DFT results

Formula, Space group, Functional, Result
Au6AgIn3 intermetallic, P2_1/m, PET-OMAD-S (machine-learned potential), unit cell volume 389.0 Å³; number of formula units Z 2; volume per atom 19.45 Å³
Tl2SrUSe4 (thallium strontium uranium selenide), P2/m, r2SCAN+rVV10, conventional cell volume (Z = 1) 245.1 Å³
MgCd3O4 (magnesium cadmium oxide), P3m1, PET-OMat-S (machine-learned potential), unit cell volume 126.9 Å³; number of formula units Z 1
CaPb2Cl6 (calcium lead chloride), P4_2/mnm, r2SCAN+rVV10, volume of the unit cell 562.9 Å³; number of atoms in the cell 18
MgCdO2 (magnesium cadmium oxide), R-3m, PET-OMat-S (machine-learned potential), "unit cell volume (hexagonal axes, 12 atoms) 139.7 Å³"
Rb2Cu2TeSe, Amm2, DFT (r2SCAN), volume of the unit cell 427.2 Å³; number of formula units Z 2
Ta2Mo2CN3, Pm, DFT-PBEsol, volume of the conventional unit cell (Z = 1) 82.80 Å³; volume per atom 10.35 Å³
Ge3As4, P4/nmm, r2SCAN+rVV10, cell volume V (14 atoms) 277.6 Å³